In3BiTe6 in P21/m, Bi-on-In antisite defect, 2e (0.85, 0.25, 0.31), under optimal growth conditions for forming this defect
functional: r2SCAN+rVV10 with HSE06 band edges
remark: further charges may be stable
formation energy with Fermi level at valence band top (charge 0): 0.00 eV

orthorhombic zinc germanium nitride in Pna21, Ge-site vacancy, in equilibrium with the host's decomposition products
functional: r2SCAN with HSE06 band edges
remark: further charges may be stable
formation energy with Fermi level at valence band top (charge -2): 12.03 eV
formation energy with Fermi level at valence band top (charge -3): 15.02 eV
formation energy with Fermi level at valence band top (charge -4): 18.36 eV

wolframite-type ScTaO4 in P2/c, Pr on Sc's site, in the growth that favours it most
functional: r2SCAN with HSE06 band edges
remark: further charges may be stable
formation energy with Fermi level at valence band top (charge +4): -1.65 eV
formation energy with Fermi level at valence band top (charge +2): 0.01 eV
formation energy with Fermi level at valence band top (charge 0): 0.98 eV

ZnCaBaP2 in Cmc21, Ba-site vacancy, Δμ at the growth limit of lowest defect ΔHf
functional: r2SCAN+rVV10 with HSE06 band edges
remark: further charges may be stable
formation energy with Fermi level at valence band top (charge +2): 2.35 eV
formation energy with Fermi level at valence band top (charge +1): 3.00 eV
formation energy with Fermi level at valence band top (charge -1): 2.67 eV
formation energy with Fermi level at valence band top (charge -2): 2.78 eV

ilmenite-type magnesium metagermanate in R-3, Ge-on-Mg antisite defect, Δμ at the growth limit of lowest defect ΔHf
functional: r2SCAN with HSE06 band edges
remark: further charges may be stable
formation energy with Fermi level at valence band top (charge +2): -5.65 eV
formation energy with Fermi level at valence band top (charge +1): -1.31 eV
formation energy with Fermi level at valence band top (charge 0): 2.60 eV

yttrium(III) selenide (Y2Se3) in Fddd, Mg atom occupying an Y lattice site, Wyckoff position 16g (0.12, 0.12, 0.04), chemical potential limit giving the lowest defect formation energy
functional: r2SCAN+rVV10 with HSE06 band edges
remark: further charges may be stable
formation energy with Fermi level at valence band top (charge +1): 1.48 eV
formation energy with Fermi level at valence band top (charge 0): 1.26 eV
formation energy with Fermi level at valence band top (charge -1): 1.64 eV

filled skutterudite CeFe4P12 in Im-3, As on P's site, in the growth that favours it most
functional: r2SCAN with HSE06 band edges
formation energy with Fermi level at valence band top (charge 0): 0.20 eV

dicalcium stannide (Ca2Sn) in Pnma, Ca-site vacancy, 4c site (0.02, 0.25, 0.18), most favorable growth conditions for this defect
functional: r2SCAN with HSE06 band edges
formation energy with Fermi level at valence band top (charge 0): 1.30 eV
formation energy with Fermi level at valence band top (charge -1): 1.31 eV
formation energy with Fermi level at valence band top (charge -2): 1.35 eV